Simulation summary

Sn2TiS6 [C2/m] was studied in DFT-LDA, where its volume of the unit cell (Z = 2) equals 363.7 Å³.